Calculated properties

HoHP4O12 (P21/c)
functional: r2SCAN meta-GGA
elastic constant (C46): -1.4 GPa

La2Pt3AlGe4 (P-4m2)
functional: r2SCAN meta-GGA
interband ε2 (0.5 eV): 57
interband ε2 (0.75 eV): 27
interband ε2 (1 eV): 24
interband ε2 (1.25 eV): 19
interband ε2 (1.5 eV): 16
interband ε2 (2 eV): 15

CuPt-ordered In2AsP (R3m)
functional: r2SCAN meta-GGA
Frohlich mass (hole): 0.35 m_e
Frohlich mass (electron): 0.043 m_e

GaNbO4 (I41md), (110) surface, 9.3 Å film
functional: vdW-DF3-opt2
surface ionization energy: 8.09 eV

KMnCl3 (Pnma)
functional: r2SCAN+rVV10
volume: 23.7 Å³/atom

CdZn4Se5 (R3m), holes
functional: r2SCAN + SOC
Seebeck coefficient at 900 K (doping 1e+18 per cm³): 604 μV/K
Seebeck coefficient at 900 K (doping 1e+19 per cm³): 408 μV/K
Seebeck coefficient at 900 K (doping 1e+20 per cm³): 226 μV/K
Seebeck coefficient at 900 K (doping 1e+21 per cm³): 101 μV/K

layered perovskite Sr2MoO4 (I4/mmm), under uniaxial strain of +2% in the [001] direction
functional: r2SCAN meta-GGA
volume: 14.2 Å³/atom

Sn3TeSe2 (Immm)
functional: r2SCAN+rVV10
states at the Fermi level per eV per atom of its element (Sn 5s): 0.004
states at the Fermi level per eV per atom of its element (Sn 5p): 0.022
states at the Fermi level per eV per atom of its element (Te 5s): 0.003
states at the Fermi level per eV per atom of its element (Te 5p): 0.011
states at the Fermi level per eV per atom of its element (Se 4p): 0.006

Mo2CrFe3 (R-3m)
functional: r2SCAN meta-GGA
remark: metallic, and in good metals electrons carry most of the heat
bulk over shear modulus: 1.92
longitudinal sound speed: 5.71 km/s
transverse sound speed: 3.16 km/s
mean sound speed: 3.52 km/s
Debye temperature: 448 K
minimum lattice thermal conductivity: 1.2 W/(m K)

ordered MgSe0.75S0.25 (Pm-3m), mobile holes (h⁺)
functional: HSE06 + SOC
highest power factor over relaxation time (with a coefficient of at least 100 microvolt per K, 300 K): 12 ×10¹⁰ W/(m K² s)

LaMnNi2 (R-3m)
functional: r2SCAN meta-GGA
nearest neighbours (Mn–Ni): 2.46 Å
nearest neighbours (La–Ni): 2.84 Å

Ca2CdO3 (P-3m1), N substituting for O (next to 3 Ca and 3 Cd), 1 in 12
functional: r2SCAN meta-GGA
net spin moment of the cell: 0.999 μB